{"compound": "rhombohedral AlTc3O12", "space_group": "#161", "method": "r²SCAN", "energy offset between the first and second valence bands [eV]": 0.00}
{"compound": "cubic YCu4Al", "space_group": "#216", "method": "GGA-PBEsol", "remark": "doubtful", "total EPC strength λ": 0.097, "electron mean free path at 300 K [nm]": 23.62}